DFT results

Calculations on NbSe2 (niobium diselenide) (space group P6_3/mmc, hexagonal) with LDA (remark: doubtful: the cell's symmetry or starting geometry may have kept it from a lower structure) yield a N(E) within ~0.4 eV of EF of 0.642 states/eV per atom.

Calculations on Pt2B (space group P63/mmc) with r2SCANh yield a magnetization M of 0.06 μ_B/atom.

With r²SCAN, we obtain for Mg2ZnO3 (space group Immm) an atomic volume of 9.4 Å³/atom.

With r²SCAN, we obtain for Sr2Cu6ZnAl (space group C2/m, monoclinic) an electric field gradient (EFG) Vzz at strontium nuclei of -2.81 ×10²¹ V/m², an EFG asymmetry parameter η at the Sr site of 0.31, an unsigned quadrupole coupling constant (QCC) of Sr of 20.7 MHz, a highest NQR transition frequency for Sr of 3.42 MHz, an electric field gradient (EFG) Vzz at zinc nuclei of -7.18 ×10²¹ V/m² and an EFG asymmetry parameter η at the Zn site of 0.01.

With r2SCAN with HSE06 band edges, we obtain for the point defect Cl_S in alpha-terbium sesquisulfide (4c (0.27, 0.25, 0.2)) (remark: Its formation energy is below zero at every Fermi level, so either the crystal takes up this defect in bulk, or a competing phase that would limit it isn't listed; 4f levels left out) an ε(0/+) − Ev of 1.30 eV and an Ec − ε(0/+) of 0.02 eV.

With r²SCAN, we obtain for Ca2Rh2B (space group C2/c, monoclinic) an orbital-resolved DOS at EF for Ca 3d (eV⁻¹ per Ca atom) of 0.18, an orbital-resolved DOS at EF for Rh 4d (eV⁻¹ per Rh atom) of 0.22 and an orbital-resolved DOS at EF for B 2p (eV⁻¹ per B atom) of 0.29.

With r2SCAN+D3(BJ), we obtain for RbTaH6 (space group Pmmm, orthorhombic) (under an applied pressure of 2.5 GPa) an atomic volume of 10.8 Å³/atom.

With r²SCAN, we obtain for Th7Ni3 (space group P63mc) a magnetization M of 0.00 μ_B/atom.

With r2SCAN+rVV10, we obtain for AcBr3 (actinium tribromide) (space group P6_3/m, hexagonal) a K/μ of 1.95, a longitudinal wave velocity of 2.94 km/s, a vt of 1.62 km/s, a Debye sound velocity vD of 1.81 km/s, a TD of 167 K and a theoretical minimum κL of 0.33 W/(m·K).

Calculations on Ag2HgGeSe3S (space group Cm, monoclinic) with r2SCAN + spin-orbit coupling (remark: The undoped crystal's own electrons and holes change the coefficient by 10 μV/K or more up to 10¹⁹ per cm³ at 600 K and up to 10²⁰ at 900 K, and the second set's often at heavier doping and lower temperature too. Those values, of which some even have their sign reversed, hang on the gap, and on giving electrons and holes the same relaxation time. r2SCAN usually makes a gap too narrow. HSE06 gives these bands a gap of 0.82 eV) yield a Seebeck coefficient S of the undoped material at 300 K of -339 uV/K, a Seebeck coefficient S of the undoped material at 600 K of -190 uV/K and a Seebeck coefficient S of the undoped material at 900 K of -136 uV/K.

With r²SCAN, we obtain for La2Ni2Ge (space group C2/c, monoclinic) a bulk resistivity times mean free path along the axis where the product is largest of 69.7 ×10⁻¹⁶ Ω m².

With r²SCAN, we obtain for La4Ir3 (space group I-43d, cubic) a DOS(EF) (with SOC) of 0.61 per eV per atom and an E_coh with spin-orbit coupling of 5.66 eV per atom.